Calculated properties

Crystal  Space group  System  Theory  Remark  Result  expt.
TiVGe  P4/nmm  (001) surface, 7.0 Å film  PBEsol+DMFT  -  γ$_{el}$ 23.169 mJ/(mol K²)  -
CaLa2Y6  P-1  -  r2SCAN  -  convex hull distance ΔE$_{hull}$ 44 meV/atom; atomisation energy per atom 3.81 eV per atom; DOS at the Fermi level 0.99 per eV per atom; unrenormalized Sommerfeld coefficient γ$_0$ 20.97 mJ/(mol K²); density 4.46 g/cm³  -
K3Pa3PuTe8  R-3m  -  r2SCAN+rVV10  -  convex hull distance ΔE$_{hull}$ 30 meV/atom; atomisation energy per atom 4.34 eV per atom; DOS at the Fermi level 0.62 per eV per atom; unrenormalized Sommerfeld coefficient γ$_0$ 21.8 mJ/(mol K²); density 6.07 g/cm³; formation energy E$_f$ calculated with spin–orbit coupling (SOC) -1.186 eV per atom  -
NiWSe$_4$  P2/c  -  PBEsol+DMFT  -  γ$_{el}$ 10.914 mJ/(mol K²)  -
HgInPSe  R3m  -  PET-OMAD-S (machine-learned potential)  -  frequency of the lowest Γ-point optical mode (negative values denote imaginary frequencies) 31.29 cm⁻¹; linear CTE α$_{avg}$ (300 K) 4.499 ppm/°C; overall Grueneisen parameter (T = 300 K) 0.522; heat capacity at 300 K under constant pressure 94.00 J/(mol K); S(298.15 K) 162.88 J/(mol K)  -
PdAg  Pmmn  -  r2SCAN  -  frequency of the lowest Γ-point optical mode (negative values denote imaginary frequencies) 70.64 cm⁻¹; linear CTE α$_{avg}$ (300 K) 14.38 ppm/°C; overall Grueneisen parameter (T = 300 K) 2.398; heat capacity at 300 K under constant pressure 50.48 J/(mol K); S(298.15 K) 78.46 J/(mol K)  -
BaGd$_2$Te$_4$  Pnma  -  r2SCAN+rVV10  -  constant-volume heat capacity at 50 K 100.8 J/(mol K); constant-volume heat capacity at 100 K 149.1 J/(mol K); constant-volume heat capacity at 200 K 167.3 J/(mol K); constant-volume heat capacity at 298 K 171.5 J/(mol K); constant-volume heat capacity at 600 K 173.6 J/(mol K); constant-volume heat capacity at 1000 K 174.3 J/(mol K)  -
ScCuZn$_3$  P2$_1$/m  -  r2SCAN  -  convex hull distance ΔE$_{hull}$ 74 meV/atom; atomisation energy per atom 2.71 eV per atom; DOS at the Fermi level 0.41 per eV per atom; unrenormalized Sommerfeld coefficient γ$_0$ 4.80 mJ/(mol K²); density 6.55 g/cm³  -
Y$_2$Ag$_5$  Ibam  -  r2SCAN  -  convex hull distance ΔE$_{hull}$ 50 meV/atom; atomisation energy per atom 3.46 eV per atom; DOS at the Fermi level 0.65 per eV per atom; unrenormalized Sommerfeld coefficient γ$_0$ 10.78 mJ/(mol K²); density 8.06 g/cm³  -
MgIrCuZn  Pmmm  -  r2SCAN  -  convex hull distance ΔE$_{hull}$ 39 meV/atom; atomisation energy per atom 3.80 eV per atom; DOS at the Fermi level 0.25 per eV per atom; unrenormalized Sommerfeld coefficient γ$_0$ 2.40 mJ/(mol K²); density 10.42 g/cm³; formation energy E$_f$ calculated with spin–orbit coupling (SOC) -0.237 eV per atom  -
MnCr$_2$TeO$_8$  Cmmm  -  r2SCAN+U  -  phonon contribution to the entropy (T = 50 K) 4 J/(mol K); phonon contribution to the entropy (T = 100 K) 26 J/(mol K); phonon contribution to the entropy (T = 200 K) 98 J/(mol K); phonon contribution to the entropy (T = 298 K) 170 J/(mol K); phonon contribution to the entropy (T = 600 K) 341 J/(mol K); phonon contribution to the entropy (T = 1000 K) 485 J/(mol K)  -
ScHfCo$_2$  P4/mmm  -  PBEsol+DMFT  -  γ$_{el}$ 15.412 mJ/(mol K²)  -
melt-quenched amorphous Ge–Te–Se (44 at.% Ge, 50 at.% Te and 6 at.% Se)  -  -  r2SCAN+rVV10  a learned potential made the glass  vibrational entropy at 300 K 5.46 k_B per atom; zero-point energy 21.2 meV/atom  -
Co$_2$Si (dicobalt silicide)  Fm$\bar{3}$m  biaxially strained by +2% in the (001) plane  PBEsol+DMFT  -  γ$_{el}$ 17.931 mJ/(mol K²)  -
CuZnF$_6$  P$\bar{3}$1c  -  r2SCAN  -  convex hull distance ΔE$_{hull}$ 45 meV/atom; atomisation energy per atom 3.09 eV per atom; DOS at the Fermi level 0.26 per eV per atom; unrenormalized Sommerfeld coefficient γ$_0$ 4.88 mJ/(mol K²); density 4.53 g/cm³  -
Y$_3$Ir$_2$Zn  P4/mmm  -  r2SCAN  -  convex hull distance ΔE$_{hull}$ 54 meV/atom; atomisation energy per atom 5.41 eV per atom; DOS at the Fermi level 0.52 per eV per atom; unrenormalized Sommerfeld coefficient γ$_0$ 7.32 mJ/(mol K²); density 9.53 g/cm³; formation energy E$_f$ calculated with spin–orbit coupling (SOC) -0.716 eV per atom  -
NbB$_2$ (niobium diboride)  P6$_3$/mmc  -  PBEsol+DMFT  -  γ$_{el}$ 0.687 mJ/(mol K²)  NbB2 (P6/mmm): Sommerfeld coefficient = 2.331 mJ/(mol K²)
FeIr$_3$  Pm$\bar{3}$m  -  r2SCAN  -  constant-volume heat capacity at 50 K 31.2 J/(mol K); constant-volume heat capacity at 100 K 69.2 J/(mol K); constant-volume heat capacity at 200 K 90.4 J/(mol K); constant-volume heat capacity at 298 K 95.2 J/(mol K); constant-volume heat capacity at 600 K 98.8 J/(mol K); constant-volume heat capacity at 1000 K 99.2 J/(mol K)  -
Ti$_4$Mo$_3$Rh  Pmmm  -  r2SCAN  -  convex hull distance ΔE$_{hull}$ 65 meV/atom; atomisation energy per atom 5.41 eV per atom; DOS at the Fermi level 1.16 per eV per atom; unrenormalized Sommerfeld coefficient γ$_0$ 21.84 mJ/(mol K²); density 7.86 g/cm³  -
MnFeNi$_2$  R3m  -  PBEsol+DMFT  -  γ$_{el}$ 23.072 mJ/(mol K²)  -
TiSn$_9$O$_{20}$  C2/m  -  r2SCAN, harmonic  -  vibrational entropy S$_{vib}$ at 298 K (r2SCAN) 525 J/(mol K); max. phonon frequency at q = 0 (r2SCAN, without NAC) 769 cm⁻¹; largest imaginary phonon frequency (r2SCAN, given as negative, 0 if none) 0 cm⁻¹; lowest Γ-point optical phonon frequency (r2SCAN, negative if imaginary) 94 cm⁻¹; average phonon frequency (r2SCAN) 385 cm⁻¹; vibrational zero-point energy at the r²SCAN level 71.5 meV/atom  -
Co$_3$NiRu$_4$  Im$\bar{3}$m  in the unit cell of Co$_3$NiMn$_4$  PBEsol+DMFT  -  γ$_{el}$ 95.76 mJ/(mol K²)  -
TaNbC$_2$  Pmmn  -  r2SCAN  -  frequency of the lowest Γ-point optical mode (negative values denote imaginary frequencies) 99.71 cm⁻¹; linear CTE α$_{avg}$ (300 K) 5.869 ppm/°C; overall Grueneisen parameter (T = 300 K) 2.060; heat capacity at 300 K under constant pressure 75.52 J/(mol K); S(298.15 K) 78.60 J/(mol K)  -
CeNiGe$_2$  Cmcm  -  r2SCAN  -  convex hull distance ΔE$_{hull}$ 0.0 meV/atom; atomisation energy per atom 4.87 eV per atom; DOS at the Fermi level 0.71 per eV per atom; unrenormalized Sommerfeld coefficient γ$_0$ 6.72 mJ/(mol K²); density 7.65 g/cm³  Sommerfeld coefficient = 220 mJ/(mol K²)